First-principles data

According to DFT-PBEsol, Au2PbPBi (Amm2) has a unit cell volume (20 atoms) of 544.3 Å³.

According to optB88-vdW, Ca2AgInSe4 (I-42m) has a cell volume V of 508.8 Å³, a number of formula units Z of 2 and a volume per atom of 31.80 Å³.

According to SevenNet-0 (machine-learned potential), Ca2GaSi (Amm2) has a volume of the unit cell of 203.6 Å³, a number of atoms in the cell of 8 and a volume per atom of 25.45 Å³.

According to PET-OMAD-S (machine-learned potential), InBPAs (Pmm2) has a unit-cell volume of 148.9 Å³ and a number of atoms in the cell of 8.

At the r2SCAN+rVV10 level, cubic CsCaBr3 shows a cell volume of 181.0 Å³, a number of atoms in the cell of 5 and a volume per atom of 36.20 Å³.

At the DFT-r2SCAN level, LaBiAl2O6 (R32) shows a unit-cell volume (hexagonal axes) of 324.7 Å³, a number of atoms in the cell of 30 and a volume per atom of 10.82 Å³.

According to DFT (LDA), MgB2S4 (I4/m) has a volume of the unit cell (Z = 2) of 226.7 Å³.

According to DFT-r2SCAN, SrPb (Cmcm) has a cell volume of 292.6 Å³ and a number of atoms in the cell of 8.

At the r2SCAN+D3(BJ) level, C5H8S3 (C2/c) shows a unit cell volume (64 atoms) of 745.7 Å³ and a volume per atom of 11.65 Å³.

According to DFT-r2SCAN, LaInOSe2 (P4/nmm) has a volume of the conventional unit cell of 230.5 Å³, a number of formula units Z of 2 and a volume per atom of 23.05 Å³.

At the DFT-r2SCAN level, Li4ZnAl3 (R3m) shows a cell volume V (hexagonal axes) of 366.5 Å³, a number of formula units Z of 3 and a volume per atom of 15.27 Å³.

According to DFT-HSE06, CaCoPdGe2 (I-4m2) has a unit cell volume (10 atoms) of 182.9 Å³ and a volume per atom of 18.29 Å³.

At the r2SCAN+D4 level, hexagonal Bi2Ge2Te5 (P-3m1) shows a unit cell volume of 282.5 Å³ and a number of atoms in the cell of 9.

According to OFR2, HfZrCSe (P63mc) has a cell volume of 127.1 Å³ and a number of atoms in the cell of 8.

According to DFT-PBEsol, half-Heusler CoMnSb has a unit-cell volume of 188.0 Å³ and a number of formula units Z of 4.

According to PET-OMat-S (machine-learned potential), V2Ni5Pd (I4/mmm) has a cell volume V (Z = 2) of 190.7 Å³.